{"formula": "RbC2O2", "sg": "C2/m", "xc": "r2SCAN", "Rb a-axis RMS displacement at 298 K [Å]": 0.174, "rms displacement of Rb along the b axis at 298 K [Å]": 0.147, "square root of the c-axis mean-square displacement (MSD) of Rb at 298 K [Å]": 0.153, "C a-axis RMS displacement at 298 K [Å]": 0.161, "rms displacement of C along the b axis at 298 K [Å]": 0.118, "square root of the c-axis mean-square displacement (MSD) of C at 298 K [Å]": 0.148}
{"formula": "SrMgMnP2O8", "sg": "P-1", "xc": "r2SCAN+U", "hole mass m_h at 5° off the b-axis [m_0]": 30}
{"formula": "CuYCaTe3", "sg": "P21/m", "xc": "r2SCAN with spin–orbit coupling", "spin splitting of the valence band [meV]": 0.00, "valence-band spin-splitting strength α_v [eV Å]": 0.00, "conduction-band spin splitting Δ_c [meV]": 0.00, "spin-splitting coefficient α_CB [eV Å]": 0.00}
{"formula": "ZnErCsTe3", "sg": "Cmcm", "xc": "r2SCAN+rVV10 and r2SCAN", "Fröhlich polaron coupling constant for holes": 1.58, "polaron binding energy E_p (holes) [meV]": 27, "polaron mass for holes [m_0]": 0.57, "mean energy of the longitudinal polar phonons [meV]": 17}
{"formula": "Tl2U2TiSe6", "sg": "C2/m", "xc": "r2SCAN+rVV10", "heat of formation [eV/atom]": -1.21}
{"formula": "Al3Sr3Ge2", "sg": "Cmcm", "xc": "r2SCAN", "EFG tensor eigenvalue V_zz for Ge [×10²¹ V/m²]": 3.51, "EFG asymmetry parameter η at the Ge site": 0.87, "magnitude of the Ge quadrupole coupling constant [MHz]": 16.6, "frequency of the uppermost Ge NQR line [MHz]": 2.60}
{"formula": "IrRhV6", "sg": "Pm-3", "xc": "r2SCAN", "shear modulus μ [GPa]": 125, "Young's modulus of elasticity [GPa]": 321, "Poisson's ratio (μ)": 0.28, "crystallographic density D_x [g/cm³]": 9.30, "bulk modulus (K) [GPa]": 245, "elastic anisotropy (universal index)": 0.26}
{"formula": "GaAg5Pd2", "sg": "Pbam", "xc": "r2SCAN", "average Bader charge of Pd [e]": -0.31, "average Bader charge of Ag [e]": 0.02, "average Bader charge of Ga [e]": 0.51}
{"formula": "discandium carbide", "sg": "P-3m1", "case": "-1.5% equibiaxial strain in (0001)", "xc": "CHGNet 0.3.0 (machine-learned potential)", "strain energy [meV/atom]": 4.031, "average in-plane stress (tensile positive) [GPa]": -2.381}
{"formula": "Bi2Se3/WSeS bilayer", "xc": "r2SCAN+rVV10", "adhesion energy [meV/Å²]": 15.3, "interlayer separation [Å]": 3.38, "interface dipole [eV]": 0.0283}
{"formula": "film of crystalline VN on Al2O3, interfacial oxygen 7 nm⁻²", "xc": "r2SCAN with HSE06 band edges", "remark": "a learned potential made the glass; doubtful", "barrier height Φ_Bp [eV]": 2.228}
{"formula": "Y5Sc", "sg": "Amm2", "xc": "r2SCAN", "single-crystal elastic constant C44 [GPa]": 27.3, "single-crystal elastic constant C55 [GPa]": 26.7, "single-crystal elastic constant C66 [GPa]": 27.8}
{"formula": "RhNi3Ge2", "sg": "Pmc21", "xc": "r2SCAN", "average Bader charge of Ni [e]": -0.03, "average Bader charge of Rh [e]": -0.31, "average Bader charge of Ge [e]": 0.20}
{"formula": "TaIrSe4", "sg": "Pmn21", "xc": "r2SCAN+rVV10", "single-crystal elastic constant C44 [GPa]": 4.1, "single-crystal elastic constant C55 [GPa]": 18.2, "single-crystal elastic constant C66 [GPa]": 47.1}
{"formula": "ordered Mg0.5Hg0.5Se", "sg": "Pmn21", "case": "positive charge carriers (holes)", "xc": "r2SCAN with spin–orbit coupling", "remark": "The undoped crystal's own electrons and holes change the coefficient by 10 μV/K or more up to 10¹⁸ per cm³ at 900 K, and the second set's often at heavier doping and lower temperature too. Those values hang on the gap, and on giving electrons and holes the same relaxation time. r2SCAN usually makes a gap too narrow. HSE06 gives these bands a gap of 1.28 eV", "thermoelectric power at 300 K and a carrier density of 1e+18 cm⁻³ [μV/K]": 448, "thermoelectric power at 300 K and a carrier density of 1e+19 cm⁻³ [μV/K]": 257, "thermoelectric power at 300 K and a carrier density of 1e+20 cm⁻³ [μV/K]": 107, "thermoelectric power at 300 K and a carrier density of 1e+21 cm⁻³ [μV/K]": 35}
{"formula": "Ba2SeS6", "sg": "P-1", "xc": "r2SCAN+rVV10", "first-order pressure coefficient of the electronic gap [meV/GPa]": -11.6, "calculated change in band gap per unit volumetric strain [eV]": 0.34, "calculated dE_g^dir/d ln V [eV]": -0.20, "bulk modulus (K) [GPa]": 29.2}
{"formula": "ordered SrSe0.5S0.5", "sg": "R-3m", "case": "evaluated at temperature T = 300 K", "xc": "r2SCAN+rVV10", "phonon frequency at 50% of cumulative κ_lat (grain size 100 nm) [cm⁻¹]": 78, "phonon frequency at 90% of cumulative κ_lat (grain size 100 nm) [cm⁻¹]": 129}
{"formula": "α-quartz silica", "sg": "P3221", "case": "C–H defect pair (C_O–H_i)", "xc": "HSE06", "association energy (energy cost of separating the pair) for (C_O-H_i)[+1] formed from C_O[0] + H_i[+1] [eV]": 1.00, "association energy (energy cost of separating the pair) for (C_O-H_i)[0] formed from C_O[-1] + H_i[+1] [eV]": 4.51, "association energy (energy cost of separating the pair) for (C_O-H_i)[-1] formed from C_O[0] + H_i[-1] [eV]": 4.50}
{"formula": "Pd9NiAg2", "sg": "P4/mmm", "xc": "PET-OMat-S (machine-learned potential)", "heat of formation [eV/atom]": -0.01}
{"formula": "AsP3", "sg": "Cm", "case": "at 600 K", "xc": "r2SCAN+rVV10", "κ_L [W/mK]": 11, "lattice thermal conductivity without isotope scattering [W/mK]": 11, "lattice thermal conductivity at a grain size of 100 nm [W/mK]": 7.5, "lattice thermal diffusivity α_L [mm²/s]": 6.1, "isochoric heat capacity per unit volume [MJ/(m³ K)]": 1.76, "anharmonic phonon linewidth as a percentage of phonon frequency (weighted by heat capacity)": 1.3}
{"formula": "TaMgLaSrO6", "sg": "Pc", "xc": "r2SCAN", "single-crystal elastic constant C46 [GPa]": 1.8}
{"formula": "YWC2", "sg": "Pnma", "xc": "r2SCAN", "calculated band gap with SOC [eV]": 0.00}
{"formula": "In4AgPd3Ba2", "sg": "P-4m2", "xc": "r2SCAN", "DOS at the Fermi level [per eV per atom]": 0.54}
{"formula": "NiTc3", "sg": "P63/mmc", "case": "(30-31) surface plane, non-spin-polarized", "xc": "r2SCAN", "electron work function [eV]": 4.84}
{"formula": "PaNiLa2S5", "sg": "Cmc21", "xc": "r2SCAN", "ρλ product along the least favorable axis [×10⁻¹⁶ Ω m²]": 607}
{"formula": "uranyl tellurite", "sg": "Pbcm", "xc": "r2SCAN+rVV10", "hole density-of-states effective mass [m_0]": 2.1, "valence band effective density of states N_v at 300 K [cm⁻³]": 7.8e+19, "energy offset between the first and second valence bands [eV]": 0.07}
{"formula": "Cu2ZnSiS4", "sg": "Pc", "case": "at 300 K", "xc": "r2SCAN", "median mean free path Λ of thermal energy carriers [nm]": 170, "median group velocity v_g of the heat carriers [km s⁻¹]": 2.8, "median lifetime of heat-carrying phonons [ps]": 51}
{"formula": "Li2TeS3", "sg": "P21/c", "xc": "r2SCAN", "heat of formation [eV/atom]": -0.80}
{"formula": "VAgRb2S4", "sg": "Fddd", "xc": "PBE0", "calculated smallest valence-to-conduction band separation at the same k-point [eV]": 3.28}
{"formula": "SrIr2Si2", "sg": "I4/mmm", "xc": "r2SCAN", "V/N [Å3/atom]": 17.8}
{"formula": "Pt15Mg4Sc", "sg": "P4/mmm", "xc": "r2SCAN", "ħω_p (intraband, unscreened) [eV]": 5.31, "minimum Drude plasma frequency over polarization directions [eV]": 4.48, "ħω of the lowest plasmon [eV]": 20.24, "plasmonic quality factor −ε_1/ε_2 at 633 nm": 0.01, "solar absorptance α_s (opaque) [%]": 33, "daylight transmittance of a 10 nm film [%]": 14}
{"formula": "CuAcSb2", "sg": "I4/mmm", "case": "(116) surface plane", "xc": "r2SCAN+rVV10", "electron work function [eV]": 3.42}